Computed values

| compound | symmetry | functional | result |
|---|---|---|---|
| gallium niobate | #13 | r²SCAN | band edge's slope at 300 K (conduction edge at a fixed lattice) -0.20 meV/K; band edge's zero point shift (conduction edge at a fixed lattice) -212 meV; band edge's shift at 300 K (conduction edge at a fixed lattice) -239 meV |
| 1T-hafnium disulfide | #164 | r²SCAN | band edge's slope at 300 K (valence edge at a fixed lattice) 0.09 meV/K; band edge's zero point shift (valence edge at a fixed lattice) 67 meV; band edge's shift at 300 K (valence edge at a fixed lattice) 79 meV |
| Cu2O2Sr | #141 | r²SCAN | band edge's slope at 300 K (valence edge at a fixed lattice) 0.17 meV/K; band edge's zero point shift (valence edge at a fixed lattice) 79 meV; band edge's shift at 300 K (valence edge at a fixed lattice) 108 meV |
| B-Nb2O5 | C2/c | r²SCAN | band edge's slope at 300 K (conduction edge at a fixed lattice) -0.07 meV/K; band edge's zero point shift (conduction edge at a fixed lattice) -189 meV; band edge's shift at 300 K (conduction edge at a fixed lattice) -194 meV |
| Hf3Lu4O12 | #2 | r²SCAN | band edge's slope at 300 K (conduction edge at a fixed lattice) -0.49 meV/K; band edge's zero point shift (conduction edge at a fixed lattice) -267 meV; band edge's shift at 300 K (conduction edge at a fixed lattice) -351 meV |
| monoclinic GaAlO3 | C2/m | r²SCAN | band edge's slope at 300 K (valence edge at a fixed lattice) 0.32 meV/K; band edge's zero point shift (valence edge at a fixed lattice) 378 meV; band edge's shift at 300 K (valence edge at a fixed lattice) 420 meV |